Hf<sub>2</sub>IrGe in Amm2, No. 38 by r2SCAN meta-GGA → density ρ 14.02 g/cm^3, energy relative to competing phases 16 meV atom⁻¹, cohesion energy 6.81 eV per atom, N(E<sub>F</sub>) 0.39 per eV per atom
Fe3Pd in Fm-3m by r2SCAN meta-GGA → formation enthalpy 0.01 eV per atom